Computed values

| compound | symmetry | functional | remark | result | experimental value |
|---|---|---|---|---|---|
| Mn1 O4 Rb1 | Pnma | r2SCAN | - | crystallographic density D$_{x}$ 3.31 g/cm3 | density 3.24 g/cm³ |
| Sr3NiO4 | Pmn21 | r2SCAN+U | - | crystallographic density D$_{x}$ 5.22 g/cm3 | - |
| ZnSnF6 | Fm-3m | r2SCAN+rVV10 | - | crystallographic density D$_{x}$ 3.97 g/cm3; energy relative to competing phases 40 meV/atom; cohesive energy 3.99 eV atom⁻¹ | - |
| In3 Ni2 Sc4 Si1 | Cmmm | r2SCAN | - | crystallographic density D$_{x}$ 5.77 g/cm3; energy relative to competing phases 57 meV/atom; cohesive energy 4.34 eV atom⁻¹; density of states at the Fermi energy 0.53 per eV per atom | - |
| amorphous Co56P21Zr12B11 | - | r2SCAN | a learned potential made the glass | dens. 7.323 g/cm3; formation energy -0.356 eV atom⁻¹ | - |
| Bi3 Mg8 Pt2 | Cmmm | r2SCAN | elastically unstable | crystallographic density D$_{x}$ 6.60 g/cm3 | - |
| Al1 Fe3 Ti2 | Cmcm | r2SCAN | - | crystallographic density D$_{x}$ 5.87 g/cm3; energy relative to competing phases 30 meV/atom; cohesive energy 4.77 eV atom⁻¹; density of states at the Fermi energy 0.53 per eV per atom | - |
| non-crystalline Sn$_{0.66}$Hf$_{0.18}$In$_{0.16}$O$_{x}$ | - | r2SCAN+rVV10 | a learned potential made the glass | mass density ρ$_{m}$ 7.19 g/cm3 | - |
| amorphous As31Ag11S58 | - | r2SCAN+rVV10 | a learned potential made the glass | mass density ρ$_{m}$ 3.72 g/cm3 | - |
| Hf2 O12 P2 S1 | Pc | r2SCAN+rVV10 | - | crystallographic density D$_{x}$ 4.44 g/cm3; energy relative to competing phases -13 meV/atom; cohesive energy 6.15 eV atom⁻¹ | - |
| Cu2 Ge2 Te3 | P2$_{1}$ | r2SCAN+rVV10 | - | crystallographic density D$_{x}$ 6.02 g/cm3; energy relative to competing phases 39 meV/atom; cohesive energy 3.47 eV atom⁻¹; density of states at the Fermi energy 0.09 per eV per atom | - |
| La2 Sb1 Te3 | P4/nmm | r2SCAN+rVV10 | - | crystallographic density D$_{x}$ 6.88 g/cm3 | - |
| PtGe2 | Fm-3m | r2SCAN | - | crystallographic density D$_{x}$ 10.39 g/cm3; mean NN distance 2.604 Å; unit-cell parameter a 6.014 Å; average distance from Ge to its 4 nearest neighbors 2.604 Å | - |
| Ni2 O5 Pd1 Sn1 | Pm | r2SCAN+U+rVV10 | - | crystallographic density D$_{x}$ 7.15 g/cm3; energy relative to competing phases 63 meV/atom; density of states at the Fermi energy 0.13 per eV per atom | - |
| As8 Cd1 Ga6 Ge1 | F-43m | r2SCAN | - | crystallographic density D$_{x}$ 5.30 g/cm3; energy relative to competing phases 48 meV/atom; cohesive energy 3.14 eV atom⁻¹; density of states at the Fermi energy 0.04 per eV per atom | - |
| Ru2Pt | P63/mmc | r2SCAN+rVV10 | - | crystallographic density D$_{x}$ 15.69 g/cm3; energy relative to competing phases 49 meV/atom; cohesive energy 6.48 eV atom⁻¹; density of states at the Fermi energy 1.13 per eV per atom | - |
| Os1 Pt7 Ru8 Sc15 V1 | Cm | r2SCAN | - | crystallographic density D$_{x}$ 9.68 g/cm3; energy relative to competing phases 49 meV/atom; cohesive energy 6.03 eV atom⁻¹; density of states at the Fermi energy 0.25 per eV per atom | - |
| non-crystalline Ge–Si–Te (34 at.% Ge, 30 at.% Si and 36 at.% Te) | - | r2SCAN+rVV10 | a learned potential made the glass | dens. 4.695 g/cm3; Young modulus 45.575 GPa; average coordination number 3.287; average bond length 2.523 Å; formation energy 0.101 eV atom⁻¹ | - |
| non-crystalline Ge–Si–Se–S (30 at.% Ge, 15 at.% Si, 49.5 at.% Se and 5.5 at.% S) | - | a learned potential | - | dens. 3.895 g/cm3; number of atoms per unit volume 35.088 atoms/nm³; average coordination number 2.897 | - |
| V4CoSe8 | C2/m | r2SCAN | - | crystallographic density D$_{x}$ 5.887 g/cm3; mean NN distance 2.455 Å; unit-cell parameter a 11.50 Å; b-axis length 7.175 Å; lattice parameter c 8.393 Å; β (conventional cell) 133.2 ° | - |
| non-crystalline Ta$_{0.74}$Te$_{0.26}$O$_{x}$ | - | r2SCAN+rVV10 | a learned potential made the glass | mass density ρ$_{m}$ 6.93 g/cm3 | - |
| non-crystalline Si–Te–S (46 at.% Si, 14 at.% Te and 40 at.% S) | - | r2SCAN+rVV10 | a learned potential made the glass | mass density ρ$_{m}$ 2.53 g/cm3 | - |